Computed values

[HSE06 with spin–orbit coupling] monoclinic InAsTe3 (P21/m): intrinsic thermopower along the most conductive direction at 300 K = -120 μV/K, intrinsic thermopower along the most conductive direction at 600 K = -99 μV/K, intrinsic thermopower along the most conductive direction at 900 K = -110 μV/K, thermopower S at 300 K (undoped, direction of second-highest electrical conductivity) = -55 μV/K, thermopower S at 600 K (undoped, direction of second-highest electrical conductivity) = -80 μV/K, thermopower S at 900 K (undoped, direction of second-highest electrical conductivity) = -115 μV/K
[HSE06 with spin–orbit coupling] rhombohedral Ag8SF6 (R-3): Seebeck coefficient Sa of the undoped material at 600 K = -604 μV/K, Seebeck coefficient Sa of the undoped material at 900 K = -438 μV/K, intrinsic Scc(600 K) = -637 μV/K, intrinsic Scc(900 K) = -470 μV/K